Calculated properties

Within DFT (PBEsol), Fe2CrCSn (space group P4/mmm, #123) is found to have an electronic DOS in a window of about ±0.4 eV centered on the Fermi energy of 0.919 states/eV per atom, an electron spin polarization in an energy window around EF of -18.23 %, a shear modulus (VRH average) of 114.5 GPa, an E_VRH of 288.0 GPa, an elastic tensor component C11 of 364.2 GPa and an elastic tensor component C12 of 71.31 GPa.